DFT results

1. rhombohedral AsMn2O6Sb [R3m]: PET-OMat-S (machine-learned potential) unit cell volume (hexagonal axes) 410.8 Å³, number of atoms in the cell 30
2. rhombohedral CNNaO [R3m]: DFT (PBE) volume of the conventional unit cell (hexagonal axes, 12 atoms) 182.2 Å³, volume per atom 15.18 Å³
3. monoclinic AsRuSe [P21/c]: r²SCAN+rVV10 volume of the conventional unit cell (12 atoms) 209.9 Å³, volume per atom 17.49 Å³
4. triclinic Ag8Au2Zn3 intermetallic [P-1]: DFT (r2SCAN) volume of the unit cell 226.5 Å³, number of formula units Z 1
5. tetragonal manganese boride (Mn5B3) [I4/mcm]: DFT (r2SCAN) cell volume 291.5 Å³, number of atoms in the cell 32
6. cubic Li2AgAl intermetallic [Fm-3m]: DFT-LDA volume of the unit cell 224.9 Å³, number of atoms in the cell 16
7. tetragonal iron monostannide (FeSn) [P4/mmm]: DFT (r2SCAN) volume of the unit cell (2 atoms) 33.10 Å³
8. orthorhombic scandium cobalt nickel boride (ScCoNi2B2) [Cccm]: MS-B86bl unit cell volume 246.4 Å³, number of formula units Z 4
9. orthorhombic niobium platinum germanide (NbPtGe) [Pnma]: DFT (PBEsol) unit-cell volume (12 atoms) 188.8 Å³
10. kesterite AgCuSe4SnZn: DFT-LDA volume of the unit cell 376.0 Å³, number of atoms in the cell 16, volume per atom 23.50 Å³
11. orthorhombic ordered Cd0.5Mg0.5Se0.5Te0.5 [Pmn21]: hybrid DFT (HSE06) unit cell volume 245.1 Å³, number of atoms in the cell 8
12. cubic titanium carbide: MACE-MPA-0 (machine-learned potential) unit cell volume (8 atoms) 81.32 Å³
13. CsCl-type CuY: DFT (r2SCAN) conventional cell volume (Z = 1) 41.54 Å³
14. β-cristobalite SiO2 [I-42d]: hybrid DFT (HSE06) volume of the conventional unit cell 185.6 Å³, number of atoms in the cell 12
15. rhombohedral zirconium titanium nitride (ZrTiN2) [R-3m]: PET-OMat-S (machine-learned potential) conventional cell volume (hexagonal axes) 130.8 Å³, number of formula units Z 3
16. trigonal lead mercury zinc selenide (PbHgZn2Se4) [P3m1]: SCAN (remark: doubtful: the cell isn't fully relaxed) unit cell volume 220.7 Å³, number of atoms in the cell 8
17. trigonal ordered ZnSe0.5Te0.5 [P3m1]: DFT (PBEsol) cell volume V (4 atoms) 100.6 Å³
18. NbWMoC3 [Amm2]: DFT (r2SCAN) cell volume (12 atoms) 129.1 Å³
19. rhombohedral S3Se2Sn5 [R-3m]: MACE-MPA-0 (machine-learned potential) cell volume V (hexagonal axes) 783.9 Å³, number of formula units Z 3
20. stannite BeCu2Se4Sn: DFT (r2SCAN) unit cell volume 344.2 Å³, number of atoms in the cell 16
21. tetragonal copper aluminum oxide (CuAlO2) [I-42d]: N12 cell volume (Z = 4) 172.0 Å³
22. cubic silver zinc arsenide (AgZnAs) [F-43m]: hybrid DFT (HSE06) cell volume V (12 atoms) 236.9 Å³
23. tetragonal calcium lead zirconium oxide (CaPbZr2O6) [P4mm]: DFT (PBEsol) cell volume V 142.1 Å³, number of atoms in the cell 10
24. orthorhombic tellurium hexafluoride: r²SCAN+rVV10 volume of the conventional unit cell (28 atoms) 384.7 Å³, volume per atom 13.74 Å³
25. KTiF4 [Pnma]: r²SCAN+U volume of the conventional unit cell 743.5 Å³, number of formula units Z 8
26. tetragonal zirconium titanium oxide (Zr2TiO6) [P42/mnm]: hybrid DFT (HSE06) conventional cell volume 214.0 Å³, number of formula units Z 2
27. BaI4 [Cmcm]: r²SCAN+rVV10 unit-cell volume 852.4 Å³, number of atoms in the cell 20
28. tetragonal rubidium barium neptunium oxide (RbBaNpO4) [I4mm]: r²SCAN+U unit cell volume (14 atoms) 262.5 Å³
29. tetragonal GeMg2P4Si [I-4]: DFT (r2SCAN) unit cell volume 343.2 Å³, number of formula units Z 2, volume per atom 21.45 Å³
30. tetragonal cesium potassium indium bromide (CsK2InBr4) [I4/mmm]: r²SCAN-L conventional cell volume 627.9 Å³, number of formula units Z 2
31. tetragonal TiNi4Al3 intermetallic [I4/mmm]: DFT (r2SCAN) unit cell volume 194.1 Å³, number of formula units Z 2, volume per atom 12.13 Å³
32. Ba4MgSe5 [R-3m]: hybrid DFT (HSE06) cell volume (hexagonal axes, Z = 3) 986.9 Å³